DFT results

- α-Na<sub>2</sub>UO<sub>4</sub>: r2SCAN magnetic moment 0.00 μB/formula unit
- tetragonal Cu<sub>4</sub>SiP<sub>8</sub> [I4<sub>1</sub>/a, no. 88]: HSE06 total magnetic moment 0.00 μB/formula unit
- orthorhombic Ba<sub>2</sub>CrS<sub>4</sub> (barium chromium sulfide) [Pnma, no. 62]: r²SCAN+rVV10 total magnetic moment 2.00 μB per formula unit
- monoclinic VCoP<sub>2</sub>S<sub>6</sub> [C2, no. 5]: PBE net magnetic moment 0.00 μB per formula unit
- cubic Ni<sub>7</sub>O<sub>8</sub> (nickel oxide) [P4<sub>3</sub>32, no. 212]: r²SCAN+U (remark: the magnetic order is undecided) magnetic moment per formula unit 0.00 μB
- tetragonal CsFeO<sub>2</sub> (cesium iron oxide) [I-42d, no. 122]: r²SCAN+U magnetic moment 0.00 μB per formula unit
- monoclinic Fe<sub>2</sub>P<sub>2</sub>O<sub>7</sub> [P2<sub>1</sub>/c, no. 14]: HSE06 magnetic moment 0.00 μB/formula unit
- ZrNbAl6 [P4/mmm]: r2SCAN total spin moment 0.00 μB/formula unit
- trigonal ZnTiMoO<sub>6</sub> (zinc titanium molybdenum oxide) [P3, no. 143]: r²SCANh magnetic moment per formula unit 0.00 μB
- trigonal Y<sub>3</sub>As<sub>2</sub>Te [P-3m1, no. 164]: r²SCAN+rVV10 total spin moment 0.00 μB/formula unit
- rhombohedral HfSi<sub>2</sub>C<sub>3</sub> [R3m, no. 160]: PBE total magnetic moment per formula unit 0.00 μB
- trigonal BiAuS<sub>2</sub> (bismuth gold sulfide) [P3<sub>1</sub>21, no. 152]: r²SCAN+D4 magnetic moment 0.00 μB per formula unit